Within HSE06 hybrid DFT, orthorhombic CS2 in Cmce is found to have a computed smallest direct gap of 3.80 eV.
Sb on Sn's site in Mg2SnGeP4 in I-4 was studied in r2SCAN with HSE06 band edges, where its free-to-bound emission linewidth at 300 K (hole capture in charge state 0) equals 0.31 eV.
Na2SrVCl6 in R3 was studied in r2SCAN+U+rVV10, where its site-projected magnetic moment of V equals 2.52 Bohr magnetons.
orthorhombic Ti2Rh5Sn in Pbam was studied in r2SCAN, from the Fermi surface, where its average plasma frequency equals 2.76 eV.
Within r2SCAN meta-GGA, cubic SrRhAs in P213 is found to have a bulk modulus B_0 of 83 GPa.
Within r2SCAN+rVV10, tetragonal BaHfN2(001) with a tetragonal AlGaAs2(001) [zincblende (100)] overlayer is found to have an ideal work of separation of 1.35 J m⁻² and a shortest film–substrate distance of 1.93 Å.
triclinic Ca2CrN3 in P-1 (absolute temperature 300 K) was studied in r2SCAN meta-GGA, where its κ_L along a in a single 100 nm grain equals 3.1 W/(m·K), its phonon thermal conductivity in the b direction inside one 100 nm grain equals 4.5 W/(m·K) and its intragrain lattice thermal conductivity along c for a grain size of 100 nm equals 4.9 W/(m·K).
NaAgFe2S4 in P21 was studied in r2SCAN meta-GGA, where its largest local moment equals 3.32 Bohr magnetons, its μ_0M_s equals 0.00 T and its energy of the lowest non-ferromagnetic order relative to the ferromagnetic state equals -460 meV per magnetic atom.
tetragonal Mg3ZnO4 in P4/mmm was studied in r2SCAN meta-GGA, where its m_e* in the ab plane equals 0.34 m_0 and its effective electron mass in the c direction equals 0.38 m_0.
Nb3Mo5 in Imm2 was studied in r2SCAN meta-GGA, where its hyperbolic spectral bandwidth Δ(ħω) equals 0.00 eV and its mean imaginary part of the interband dielectric function from 800 to 2500 nm equals 44.
Within r2SCAN+U+rVV10, monoclinic CoMnO4 in C2/m is found to have an in-plane m_h* of 2.2 m_0, a valence band DOS mass of 3.9 m_0, an effective density of states in the valence band at 300 K of 1.9e+20 cm⁻³, a splitting between the top valence band and the next same-spin band of 0.15 eV and a ΔE to VB top of opposite spin of 0.18 eV.
Within r2SCAN meta-GGA, tetragonal Zr2PdH2 in I4/mmm is found to have a bulk modulus B_0 of 139 GPa.